Calculated properties

When RbAsO2 (Ibam) is calculated with r2SCAN+rVV10, the cell volume is 678.1 Å³ and the number of atoms in the cell is 32.
We ran r²SCAN on In6Se7 (P21/m) and found that its cell volume is 686.1 Å³ and its number of atoms in the cell is 26.
When MgCuGe (F-43m, No. 216) is calculated with r²SCAN, the cell volume (Z = 4) is 202.9 Å³.
We ran HSE06+D3 on NaGeTaO5 (C2/c, No. 15) and found that its cell volume (Z = 4) is 400.6 Å³.
When KLaHf2O6 (C2/m, No. 12) is calculated with GGA-PBE, the cell volume (20 atoms) is 383.4 Å³ and the volume per atom is 19.17 Å³.
We ran MACE-MPA-0 (machine-learned potential) on B5NP4 (R3m, No. 160) and found that its cell volume (hexagonal axes) is 315.0 Å³, its number of atoms in the cell is 30 and its volume per atom is 10.50 Å³.
When Zn2GaAl (P4/mmm) is calculated with r²SCAN, the cell volume is 61.88 Å³, the number of formula units Z is 1 and the volume per atom is 15.47 Å³.
When Gd3Ga5O12 (Ia-3d, No. 230) is calculated with r²SCAN, the cell volume (160 atoms) is 1896 Å³.
When YCoSbO6 (P-1, No. 2) is calculated with r2SCAN+U+rVV10, the cell volume (Z = 4) is 396.0 Å³.
We ran MACE-MPA-0 (machine-learned potential) on Pb2ZnN2 (I4/mmm, No. 139) and found that its cell volume is 189.3 Å³ and its number of atoms in the cell is 10.
We ran BEEF-vdW on MgTaVO2F8 (Cm, No. 8) and found that its cell volume is 413.4 Å³, its number of atoms in the cell is 26 and its volume per atom is 15.90 Å³.
When Ga4P3Bi (P-4m2, No. 115) is calculated with GFN1-xTB (tight binding), the cell volume is 205.5 Å³ and the number of atoms in the cell is 8.
We ran HISS on Sr3NbSn2O9 (P-3m1, No. 164) and found that its cell volume is 196.9 Å³ and its number of formula units Z is 1.
We ran r2SCAN+rVV10 on KGeICl2 (P21/m, No. 11) and found that its cell volume is 312.0 Å³ and its number of formula units Z is 2.
We ran HSE06+D3 on Na3Ca3AlSb4 (P63mc) and found that its cell volume (22 atoms) is 616.7 Å³.
When Ta5MoC6 (P-3m1, No. 164) is calculated with GGA-PBE, the cell volume (12 atoms) is 133.0 Å³.
When YV2O6 (C2/m, No. 12) is calculated with GGA-PBEsol, the cell volume (Z = 2) is 253.8 Å³.
When Nb5Al2C3 (R-3m, No. 166) is calculated with SevenNet-l3i5 (machine-learned potential), the cell volume (hexagonal axes, Z = 3) is 424.2 Å³ and the volume per atom is 14.14 Å³.
We ran PBEsol+D3(BJ) on CsPO3 (Immm, No. 71) and found that its cell volume (20 atoms) is 399.3 Å³.
When ZnGe3As2 (I-4m2, No. 119) is calculated with HSE, the cell volume is 274.7 Å³, the number of atoms in the cell is 12 and the volume per atom is 22.89 Å³.
We ran GGA-PBEsol on stannite-type Cu2CdGeTe4 and found that its cell volume (Z = 2) is 446.9 Å³.
When Ta2Te3 (P21/m, No. 11) is calculated with r2SCAN+D3(BJ), the cell volume (Z = 2) is 259.8 Å³.
We ran MS0 on K2LiOCl (P4/mmm, No. 123) and found that its cell volume (Z = 1) is 106.2 Å³ and its volume per atom is 21.23 Å³.
We ran GGA-PBE on Cs2Au3S2Cl (R-3m, No. 166) and found that its cell volume (hexagonal axes) is 856.1 Å³ and its number of atoms in the cell is 24.